DFT results

Compound	Method	Cell volume V (hexagonal axes, Z = 6) [Å³]
karelianite (vanadium sesquioxide)	PBE	293.1